First-principles data

MnTaS4 (space group No. 31) was studied in r²SCAN+rVV10, where its energy above hull equals 32 meV/atom, its cohesive energy equals 5.00 eV/atom, its states at Fermi level equals 0.31 per eV per atom, its unenhanced Sommerfeld coefficient equals 4.38 mJ/(mol K²), its density equals 5.26 g/cm³ and its formation energy with spin-orbit coupling equals -0.977 eV/atom.

Ni2Rh4IrPt (space group P4/mmm) was studied in r²SCAN, where its energy above hull equals 35 meV/atom, its cohesive energy equals 5.50 eV/atom, its states at Fermi level equals 1.21 per eV per atom, its unenhanced Sommerfeld coefficient equals 22.80 mJ/(mol K²), its density equals 14.26 g/cm³ and its formation energy with spin-orbit coupling equals -0.019 eV/atom.

Si2Te (space group No. 63) was studied in r²SCAN+rVV10, where its energy above hull equals 41 meV/atom, its cohesive energy equals 4.05 eV/atom, its states at Fermi level equals 0.08 per eV per atom, its unenhanced Sommerfeld coefficient equals 0.54 mJ/(mol K²), its density equals 3.93 g/cm³ and its formation energy with spin-orbit coupling equals 0.003 eV/atom.

TbMnGe (space group No. 62) was studied in r²SCAN, where its energy above hull equals 0.0 meV/atom, its states at Fermi level equals 0.51 per eV per atom, its unenhanced Sommerfeld coefficient equals 3.60 mJ/(mol K²), its density equals 7.90 g/cm³ and its net moment without 4f moments equals 0.00 μB per formula unit.

Within r²SCAN, La2CuAlS5 (space group No. 36) is found to have an isochoric heat capacity (50 K) of 54.0 J/(mol K), an isochoric heat capacity (100 K) of 122.4 J/(mol K), an isochoric heat capacity (200 K) of 184.5 J/(mol K), an isochoric heat capacity (298 K) of 204.3 J/(mol K), an isochoric heat capacity (600 K) of 219.6 J/(mol K) and an isochoric heat capacity (1000 K) of 222.3 J/(mol K).

MoRh2 (space group No. 62) was studied in r²SCAN, where its energy above hull equals 0.0 meV/atom, its cohesive energy equals 5.76 eV/atom, its states at Fermi level equals 0.62 per eV per atom, its unenhanced Sommerfeld coefficient equals 4.38 mJ/(mol K²) and its density equals 11.76 g/cm³.

Ge13Si16P3 (space group No. 1) was studied in r²SCAN, where its energy above hull equals 96 meV/atom, its cohesive energy equals 4.16 eV/atom, its states at Fermi level equals 0.22 per eV per atom, its unenhanced Sommerfeld coefficient equals 16.6 mJ/(mol K²) and its density equals 3.70 g/cm³.

Mo2AuC (space group No. 166) was studied in PBEsol+DMFT, where its electronic heat capacity coefficient γ equals 7.132 mJ/(mol K²).

Within PBEsol+DMFT, YNiHgGe2 (space group No. 119) (biaxially strained by +2.25% in the (001) plane) is found to have an electronic heat capacity coefficient γ of 3.770 mJ/(mol K²).

InVO(PO4) (space group No. 2) was studied in r²SCAN+U, where its isochoric heat capacity (50 K) equals 18.4 J/(mol K), its isochoric heat capacity (100 K) equals 52.8 J/(mol K), its isochoric heat capacity (200 K) equals 105.6 J/(mol K), its isochoric heat capacity (298 K) equals 136.8 J/(mol K), its isochoric heat capacity (600 K) equals 176.8 J/(mol K) and its isochoric heat capacity (1000 K) equals 190.4 J/(mol K).

Within r²SCAN, harmonic, at constant volume, LaY2H6 (space group No. 139) is found to have a harmonic heat capacity at 298 K by r2SCAN of 103.5 J/(mol K).

ZrTi4In3 (space group No. 123) was studied in r²SCAN, where its energy above hull equals 58 meV/atom, its cohesive energy equals 4.17 eV/atom, its states at Fermi level equals 0.72 per eV per atom, its unenhanced Sommerfeld coefficient equals 13.60 mJ/(mol K²) and its density equals 6.63 g/cm³.

Within PBEsol+DMFT, Ti2Ir2Zn (space group No. 127) (fixed Hf2Ir2Zn cell) is found to have an electronic heat capacity coefficient γ of 9.615 mJ/(mol K²).

Mn2FeNbO6 (space group R3) was studied in r²SCAN+U, where its isochoric heat capacity (50 K) equals 25 J/(mol K), its isochoric heat capacity (100 K) equals 81 J/(mol K), its isochoric heat capacity (200 K) equals 160 J/(mol K), its isochoric heat capacity (298 K) equals 198 J/(mol K), its isochoric heat capacity (600 K) equals 234 J/(mol K) and its isochoric heat capacity (1000 K) equals 244 J/(mol K).

Within PBEsol+DMFT, Sc2Pd2PBiO2 (space group No. 99) is found to have an electronic heat capacity coefficient γ of 11.816 mJ/(mol K²).

Within r²SCAN+rVV10, Hg4Te3S (space group No. 160) is found to have an energy above hull of 41 meV/atom, a cohesive energy of 1.84 eV/atom, a states at Fermi level of 0.03 per eV per atom, an unenhanced Sommerfeld coefficient of 0.56 mJ/(mol K²), a density of 7.81 g/cm³ and a formation energy with spin-orbit coupling of -0.157 eV/atom.

Within r²SCAN, quasi-harmonic to first order, at constant pressure, with the electrons' part, if any, A15 Mo3Sn (space group No. 223) is found to have a heat capacity at constant pressure at 300 K by r2SCAN of 96.0 J/(mol K).

Within r²SCAN, MnCoNiGe (space group No. 216) is found to have an energy above hull of 13 meV/atom, a cohesive energy of 4.41 eV/atom, a states at Fermi level of 0.25 per eV per atom, an unenhanced Sommerfeld coefficient of 2.32 mJ/(mol K²) and a density of 8.43 g/cm³.

Within r²SCAN, YZn3Ga2 (space group No. 12) is found to have an energy above hull of 60 meV/atom, a cohesive energy of 2.75 eV/atom, a states at Fermi level of 0.20 per eV per atom, an unenhanced Sommerfeld coefficient of 2.82 mJ/(mol K²) and a density of 6.68 g/cm³.

Within r²SCAN, Y2Au4CdIn (space group No. 123) is found to have an energy above hull of 2 meV/atom, a cohesive energy of 3.92 eV/atom, a states at Fermi level of 0.46 per eV per atom, an unenhanced Sommerfeld coefficient of 8.64 mJ/(mol K²), a density of 11.86 g/cm³ and a formation energy with spin-orbit coupling of -0.751 eV/atom.

Within r²SCAN, CaMg4Rh (space group Pmma) is found to have an energy above hull of 16 meV/atom, a cohesive energy of 2.66 eV/atom, a states at Fermi level of 0.54 per eV per atom, an unenhanced Sommerfeld coefficient of 7.62 mJ/(mol K²) and a density of 2.89 g/cm³.

Within r²SCAN, BaSr2Ag2Sn2 (space group No. 166) is found to have an energy above hull of 45 meV/atom, a cohesive energy of 3.11 eV/atom, a states at Fermi level of 0.11 per eV per atom, an unenhanced Sommerfeld coefficient of 1.82 mJ/(mol K²), a density of 5.56 g/cm³ and a formation energy with spin-orbit coupling of -0.555 eV/atom.

Within r²SCAN+rVV10, amorphous Sb-Se-Ge (30 at.% Se and 13 at.% Ge, balance Sb) (remark: a learned potential made the glass) is found to have a vibrational entropy at 300 K of 5.40 k_B per atom and a zero-point energy of 21.6 meV/atom.

LaNiAgSi2 (space group No. 129) was studied in PBEsol+DMFT, where its electronic heat capacity coefficient γ equals 3.790 mJ/(mol K²).

Nb6Co16Si7 (space group Fm-3m) was studied in r²SCAN, where its isochoric heat capacity (50 K) equals 81 J/(mol K), its isochoric heat capacity (100 K) equals 307 J/(mol K), its isochoric heat capacity (200 K) equals 548 J/(mol K), its isochoric heat capacity (298 K) equals 632 J/(mol K), its isochoric heat capacity (600 K) equals 699 J/(mol K) and its isochoric heat capacity (1000 K) equals 713 J/(mol K).

Within PBEsol+DMFT, NaMoCl6 (space group No. 148) (+3% uniaxial deformation along [0001]) is found to have an electronic heat capacity coefficient γ of 51.144 mJ/(mol K²).

ScV2O6 (space group No. 8) was studied in harmonic phonons (r²SCAN+U, with PBEsol+U's Born charges), where its ratio of the lowest phonon gap's upper edge to its lower (1 if there is no gap) by r2SCAN+U equals 1.06, its zero-point energy by r2SCAN+U equals 73.5 meV per atom, its vibrational entropy at 298 K by r2SCAN+U equals 162.0 J/(mol K) and its harmonic heat capacity at 298 K by r2SCAN+U equals 163.8 J/(mol K).

Within r²SCAN, SnO2 (space group No. 70) is found to have a mean linear thermal expansion coefficient at 300 K of 2.585 10⁻⁶/K, a mean Grüneisen parameter at 300 K of 0.565, a heat capacity at constant pressure at 300 K of 55.68 J/(mol K) and an entropy at 298.15 K of 54.93 J/(mol K). When SnO2 (P42/mnm) is measured, the Grüneisen parameter is 0.88. When SnO2 (tetragonal, P42/mnm) is measured, the linear thermal expansion coefficient is 4.19 10⁻⁶/K (298 to 1273 K), the heat capacity is 52.6 J/(mol K) (298 K) and the standard entropy is 49.04 J/(mol K) (298 K).

Within r²SCAN+U, SrZnNiF6 (space group No. 163) is found to have an isochoric heat capacity (50 K) of 42.3 J/(mol K), an isochoric heat capacity (100 K) of 99.9 J/(mol K), an isochoric heat capacity (200 K) of 169.2 J/(mol K), an isochoric heat capacity (298 K) of 195.3 J/(mol K), an isochoric heat capacity (600 K) of 216.9 J/(mol K) and an isochoric heat capacity (1000 K) of 221.4 J/(mol K).

Sb5Se5S2 (space group No. 12) was studied in r²SCAN+rVV10, where its energy above hull equals 87 meV/atom, its cohesive energy equals 3.01 eV/atom, its states at Fermi level equals 0.19 per eV per atom, its unenhanced Sommerfeld coefficient equals 5.4 mJ/(mol K²), its density equals 5.47 g/cm³ and its formation energy with spin-orbit coupling equals -0.195 eV/atom.

V6RhIr (space group No. 200) was studied in r²SCAN, where its energy above hull equals 1 meV/atom, its cohesive energy equals 5.54 eV/atom, its states at Fermi level equals 0.48 per eV per atom, its unenhanced Sommerfeld coefficient equals 9.04 mJ/(mol K²), its density equals 9.30 g/cm³ and its formation energy with spin-orbit coupling equals -0.468 eV/atom.

Ca5Au2Ga2 (space group No. 64) was studied in r²SCAN, where its energy above hull equals 61 meV/atom, its cohesive energy equals 3.14 eV/atom, its states at Fermi level equals 0.66 per eV per atom, its unenhanced Sommerfeld coefficient equals 14.04 mJ/(mol K²), its density equals 5.00 g/cm³ and its formation energy with spin-orbit coupling equals -0.594 eV/atom.